## europium iridium indium germanide EuIr₄In₂Ge₄ (I-42m)
DFT (r2SCAN) results
net moment per formula unit: 0.00 μB

## Hf-Zr compound HfZr (P-6m2)
DFT (r2SCAN) results
net magnetic moment per formula unit: 0.00 μB

## LiFeAsO₄ (C222₁)
r2SCAN+U results
net moment: 0.00 μB per formula unit

## manganese cobalt nickel germanide Mn₂CoNiGe₂ (P-6m2)
DFT (r2SCAN) results
total spin moment: 0.00 μB/formula unit